Computed values

Compound & Space group & System & Theory & Remark & Result \\
\hline
monoclinic BiCuY4 & P21/m & - & r²SCAN & - & total magnetic moment per atom 0.28 μ_B/atom \\
InAs0.3125P0.6875/In0.4375Al0.5625As on InP(001) & - & - & HSE06 with spin–orbit coupling & - & conduction band offset (In0.4375Al0.5625As relative to InAs0.3125P0.6875) 0.467 eV; valence band offset (InAs0.3125P0.6875 relative to In0.4375Al0.5625As) 0.041 eV; calculated energy gap of InAs0.3125P0.6875 1.020 eV; calculated energy gap of In0.4375Al0.5625As 1.528 eV \\
monoclinic GaTaO4 (gallium tantalate) & C2/m & - & r²SCAN & - & linear pressure coefficient of Eg 9.7 meV/GPa; calculated dE_g/d ln V -1.92 eV; calculated logarithmic volume derivative of the minimum direct bandgap -3.30 eV; bulk modulus (K) 197 GPa \\
orthorhombic BaBi2MgSr & Cmc21 & - & r2SCAN+rVV10 & - & RMS atomic displacement (Mg, a axis, 298 K) 0.109 Å; u_rms(Mg) along b at 298 K 0.120 Å; rms displacement of Mg along c at 298 K 0.138 Å; RMS atomic displacement (Bi, a axis, 298 K) 0.097 Å; u_rms(Bi) along b at 298 K 0.109 Å; rms displacement of Bi along c at 298 K 0.133 Å \\
orthorhombic AlLa4NSb & Cmcm & - & r2SCAN+rVV10 & - & E_form -0.98 eV/atom \\
KLiS & P-6m2 & - & TASK & doubtful & hole conductivity effective mass (directional harmonic mean) 1.322 m₀ \\
orthorhombic H3Li2Pd2 & Cmmm & - & r²SCAN & - & volume 8.8 Å^3/atom \\
amorphous Ga2O3 & - & In on Ga's site & HSE06 & this method failed its lab check; a learned potential made the glass; only 3 of 6 sites gave a value; often metastable & SD of the (0/-1) level above EV over sites 0.30 eV; SD of the (-1/-2) level above EV over sites 0.13 eV \\
cubic OsReTi2 & Fm-3m & - & r²SCAN & - & N(EF) 0.68 per eV per atom \\
orthorhombic CdHg3S4 & Pmn21 & Hg vacancy, at (0, 0.17, 0) on Wyckoff site 2a, growth optimized to form this defect & r2SCAN+rVV10 with HSE06 band edges & further charges may be stable & formation energy with the Fermi level at midgap 1.51 eV \\
cubic SnS2 (tin disulfide) & Fd-3m & conduction electrons & r2SCAN with spin–orbit coupling & - & thermoelectric power at 300 K and a carrier density of 1e+18 cm⁻³ -488 uV/K; thermoelectric power at 300 K and a carrier density of 1e+19 cm⁻³ -293 uV/K; thermoelectric power at 300 K and a carrier density of 1e+20 cm⁻³ -119 uV/K; thermoelectric power at 300 K and a carrier density of 1e+21 cm⁻³ -29 uV/K \\
tetragonal BIn2P3 & I-4m2 & (001) biaxial strain, ε = -1.5% & r²SCAN & - & volume 20.0 Å^3/atom \\
orthorhombic KO6SV & P212121 & - & HSE06 & - & high-frequency dielectric constant 2.98; index of refraction (n) 1.73; birefringence δ 0.112; sub-bandgap reflectance 0.071; electronic polarizability αe 11.9 Å³ per formula unit \\
tetragonal AgNiPd4 & P4/mmm & - & r²SCAN & - & spontaneous magnetization 0.24 T; degree of spin polarisation at the Fermi energy -45 % \\
orthorhombic CrFeP & Pnma & - & r²SCAN & - & shear modulus G 145 GPa; Young's modulus E 344 GPa \\
tetragonal Al2Mg & I41/amd & - & r²SCAN & - & Im ε_inter at ħω = 3 eV 6.7; Im ε_inter at ħω = 5 eV 1.4 \\
hexagonal PtSnU & P-62m & - & r²SCAN & - & ρλ along the worst axis 41.4 ×10⁻¹⁶ Ω m² \\
tetragonal FeIr2W & I4/mmm & - & r²SCAN & - & total magnetic moment per atom 0.68 μ_B/atom \\
cubic NbSe4Tl3(1 0 0) slab & I-43m & top layer 2 Se, then Tl3Nb, from the bulk band edges & HSE06 & - & E_vac − E_CBM 3.84 eV \\
monoclinic Au6Cu2Mn & C2/m & - & r²SCAN & - & N(EF) 0.29 per eV per atom \\
hexagonal AsAuBa & P63/mmc & - & r2SCAN+rVV10 & - & pressure dependence ∂νi/∂P of the highest-frequency vibration 6.8 cm-1/GPa; −∂ln ν/∂ln V for the topmost phonon mode 2.80; lowest Grüneisen parameter among modes from 50 cm-1 upward -0.1; bulk modulus 59 GPa \\
orthorhombic Mo4VW3 & Pmmm & - & r²SCAN & - & per-atom electron population of the occupied V(3d) states 3.8; occupied V 3d band centre relative to EF -1.87 eV; per-atom electron population of the occupied W(5d) states 4.8; occupied W 5d band centre relative to EF -3.01 eV; per-atom electron population of the occupied Mo(4d) states 5.3; occupied Mo 4d band centre relative to EF -2.82 eV \\
monoclinic O6PaRb3Sr2 & C2/m & - & HSE06 & - & calculated band-gap energy 5.00 eV \\
KSnPS4 & P21/c & - & r²SCAN & - & Bader partial charge averaged over K sites 0.86 e; Bader partial charge averaged over Sn sites 1.11 e; Bader partial charge averaged over P sites 1.60 e; Bader partial charge averaged over S sites -0.89 e \\
monoclinic FeO6SrTe2 & C2/c & - & r2SCAN+U & - & total magnetic moment per atom 0.00 μ_B/atom \\
monoclinic GaMoO2 & P2/c & - & r2SCAN+U & - & average volume of gallium atoms by Bader partitioning 17.9 Å³; average volume of molybdenum atoms by Bader partitioning 12.1 Å³; average volume of oxygen atoms by Bader partitioning 11.8 Å³ \\
monoclinic C26H30N4O9 & C2 & - & r2SCAN+rVV10 & - & CBM effective mass 16.00 m₀ \\
monoclinic Ag2Al6F34Sr7 & C2/m & - & r²SCAN & - & m*_DOS (electrons) 1.1 m₀; NC (300 K) 2.8e+19 cm⁻³; energy difference between the first and second conduction bands 1.92 eV; density of states effective mass of holes 16 m₀; effective density of states at the valence band edge at 300 K 1.7e+21 cm⁻³; ΔE(VB1–VB2) 0.04 eV \\
rhombohedral NaTe2Y & R-3m & - & r2SCAN+rVV10 & - & electric field gradient Vzz at Te -0.28 ×10²¹ V/m²; asymmetry parameter η of the Te EFG tensor 0.00 \\
rhombohedral Au3Cu3Nb2Se8 & R3m & temperature: 600, bands: hse06, carriers: holes, doping: 19 & r2SCAN's bands fitted to HSE06's (with spin-orbit coupling) & - & energy gap Eg of the band structure used, at the HSE06+SOC level 1.86 eV \\
monoclinic GeS2Se6Sn3 & Pm & - & r2SCAN+D3(BJ) & - & CBM effective mass 0.33 m₀ \\
Ba2Ca2Sb2O & I4/mmm & at 600 K & r2SCAN+rVV10 & - & κL,a 2.0 W/m-K; LTC along the b-axis 2.0 W/m-K; κph ∥ c 0.83 W/m-K \\